First-principles data

formula  space group  functional  result
GaSr<sub>3</sub>N<sub>3</sub>  P6<sub>3</sub>/m  DFT-r2SCAN  Fröhlich polaron constant α of conduction electrons 0.810; polaron binding energy E<sub>pol</sub> (electron) 41 meV; polaronic electron mass 0.27 mₑ; dimensionless Fröhlich hole–phonon coupling constant 2.29; polaronic binding energy of a hole 121 meV
Al<sub>2</sub>Ag<sub>2</sub>Te<sub>3</sub>Se  C2  r2SCAN+rVV10 and r2SCAN  Fröhlich polaron constant α of conduction electrons 0.251; polaron binding energy E<sub>pol</sub> (electron) 7.6 meV; polaronic electron mass 0.16 mₑ; dimensionless Fröhlich hole–phonon coupling constant 0.432; polaronic binding energy of a hole 13 meV
SrTa<sub>2</sub>O<sub>6</sub> (strontium metatantalate)  C2/m  DFT-r2SCAN  Fröhlich polaron constant α of conduction electrons 3.48; polaron binding energy E<sub>pol</sub> (electron) 243 meV; polaronic electron mass 3.5 mₑ; dimensionless Fröhlich hole–phonon coupling constant 3.71; polaronic binding energy of a hole 274 meV
SrAgScS3  P21/m  DFT-r2SCAN  Fröhlich polaron constant α of conduction electrons 1.58; polaron binding energy E<sub>pol</sub> (electron) 57 meV; polaronic electron mass 0.80 mₑ; dimensionless Fröhlich hole–phonon coupling constant 1.97; polaronic binding energy of a hole 70 meV; effective mass of the hole polaron 1.3 mₑ
RhNa<sub>3</sub>H<sub>6</sub>  Pnma  DFT-r2SCAN  Fröhlich polaron constant α of conduction electrons 2.92; polaron binding energy E<sub>pol</sub> (electron) 135 meV; polaronic electron mass 1.2 mₑ; average longitudinal optical (LO) phonon energy 44 meV
BaSi2O5  Pnma  DFT-r2SCAN  Fröhlich polaron constant α of conduction electrons 3.48; polaron binding energy E<sub>pol</sub> (electron) 159 meV; polaronic electron mass 1.1 mₑ; average longitudinal optical (LO) phonon energy 43 meV
PdHg<sub>2</sub>Rb<sub>2</sub>Cl<sub>8</sub>  C2/m  r2SCAN+rVV10 and r2SCAN  Fröhlich polaron constant α of conduction electrons 8.35; dimensionless Fröhlich hole–phonon coupling constant 9.99; average longitudinal optical (LO) phonon energy 15 meV
AlAgSiTe<sub>4</sub>  I-4  r2SCAN+rVV10 and r2SCAN  Fröhlich polaron constant α of conduction electrons 0.293; polaron binding energy E<sub>pol</sub> (electron) 8.6 meV; polaronic electron mass 0.48 mₑ; dimensionless Fröhlich hole–phonon coupling constant 0.305; polaronic binding energy of a hole 9.0 meV; effective mass of the hole polaron 0.50 mₑ
KLi3PbO4  P-1  DFT-r2SCAN  Fröhlich polaron constant α of conduction electrons 2.01; polaron binding energy E<sub>pol</sub> (electron) 121 meV; polaronic electron mass 0.78 mₑ; average longitudinal optical (LO) phonon energy 59 meV
GaSrLiN<sub>2</sub>  C2/m  DFT-r2SCAN  Fröhlich polaron constant α of conduction electrons 1.13; polaron binding energy E<sub>pol</sub> (electron) 60 meV; polaronic electron mass 0.32 mₑ; average longitudinal optical (LO) phonon energy 52 meV
spinel Co<sub>2</sub>ZnS<sub>4</sub>  -  DFT-r2SCAN  Fröhlich polaron constant α of conduction electrons 0.103; polaron binding energy E<sub>pol</sub> (electron) 2.6 meV; polaronic electron mass 0.71 mₑ; dimensionless Fröhlich hole–phonon coupling constant 0.214; polaronic binding energy of a hole 5.5 meV; effective mass of the hole polaron 2.6 mₑ
Ba3PtAl10O20  C2/m  DFT-r2SCAN  Fröhlich polaron constant α of conduction electrons 21.1; dimensionless Fröhlich hole–phonon coupling constant 7.89; average longitudinal optical (LO) phonon energy 53 meV
Tl<sub>3</sub>AsO<sub>4</sub> (thallium(I) arsenate)  P6<sub>3</sub>  DFT-r2SCAN  Fröhlich polaron constant α of conduction electrons 2.31; polaron binding energy E<sub>pol</sub> (electron) 65 meV; polaronic electron mass 0.62 mₑ; dimensionless Fröhlich hole–phonon coupling constant 4.48; polaronic binding energy of a hole 132 meV; effective mass of the hole polaron 5.2 mₑ
Li<sub>3</sub>NbO<sub>4</sub> (lithium orthoniobate)  P2/c  DFT-r2SCAN  Fröhlich polaron constant α of conduction electrons 3.87; polaron binding energy E<sub>pol</sub> (electron) 336 meV; polaronic electron mass 4.8 mₑ; average longitudinal optical (LO) phonon energy 82 meV
Sn<sub>2</sub>Sr<sub>5</sub>P<sub>6</sub>  Pbam  r2SCAN+rVV10 and r2SCAN  Fröhlich polaron constant α of conduction electrons 0.539; polaron binding energy E<sub>pol</sub> (electron) 17 meV; polaronic electron mass 0.24 mₑ; dimensionless Fröhlich hole–phonon coupling constant 1.04; polaronic binding energy of a hole 32 meV
GaInMgO<sub>4</sub>  R3m  DFT-r2SCAN  Fröhlich polaron constant α of conduction electrons 1.19; polaron binding energy E<sub>pol</sub> (electron) 89 meV; polaronic electron mass 0.34 mₑ; average longitudinal optical (LO) phonon energy 73 meV
Ca5Ge2N6  C2/c  DFT-r2SCAN  Fröhlich polaron constant α of conduction electrons 1.41; polaron binding energy E<sub>pol</sub> (electron) 74 meV; polaronic electron mass 0.42 mₑ; dimensionless Fröhlich hole–phonon coupling constant 3.60; polaronic binding energy of a hole 196 meV; average longitudinal optical (LO) phonon energy 51 meV
AuCoO<sub>2</sub>  R-3m  r2SCAN+U  Fröhlich polaron constant α of conduction electrons 0.118; polaron binding energy E<sub>pol</sub> (electron) 8.2 meV; polaronic electron mass 0.81 mₑ; dimensionless Fröhlich hole–phonon coupling constant 0.126; polaronic binding energy of a hole 8.7 meV; average longitudinal optical (LO) phonon energy 69 meV
Nb<sub>3</sub>AgO<sub>8</sub>  Ibam  DFT-r2SCAN  Fröhlich polaron constant α of conduction electrons 2.79; polaron binding energy E<sub>pol</sub> (electron) 191 meV; polaronic electron mass 3.5 mₑ; dimensionless Fröhlich hole–phonon coupling constant 4.16; polaronic binding energy of a hole 290 meV; effective mass of the hole polaron 13 mₑ
HoCsS<sub>2</sub>  R-3m  r2SCAN+rVV10 and r2SCAN  Fröhlich polaron constant α of conduction electrons 1.83; polaron binding energy E<sub>pol</sub> (electron) 62 meV; polaronic electron mass 0.68 mₑ; dimensionless Fröhlich hole–phonon coupling constant 2.38; polaronic binding energy of a hole 80 meV; effective mass of the hole polaron 1.4 mₑ
Sc<sub>4</sub>Sr<sub>3</sub>O<sub>9</sub>  R3  DFT-r2SCAN  Fröhlich polaron constant α of conduction electrons 3.32; polaron binding energy E<sub>pol</sub> (electron) 192 meV; polaronic electron mass 1.8 mₑ; average longitudinal optical (LO) phonon energy 55 meV
Y3O2F5  Pnma  DFT-r2SCAN  Fröhlich polaron constant α of conduction electrons 3.58; polaron binding energy E<sub>pol</sub> (electron) 203 meV; polaronic electron mass 1.5 mₑ; dimensionless Fröhlich hole–phonon coupling constant 9.59; average longitudinal optical (LO) phonon energy 54 meV
Mg4Nb2O9  P-3c1  DFT-r2SCAN  Fröhlich polaron constant α of conduction electrons 3.06; polaron binding energy E<sub>pol</sub> (electron) 271 meV; average longitudinal optical (LO) phonon energy 85 meV
In<sub>2</sub>SrBa<sub>2</sub>O<sub>6</sub>  I4/mmm  DFT-r2SCAN  Fröhlich polaron constant α of conduction electrons 2.04; polaron binding energy E<sub>pol</sub> (electron) 97 meV; polaronic electron mass 0.52 mₑ; average longitudinal optical (LO) phonon energy 46 meV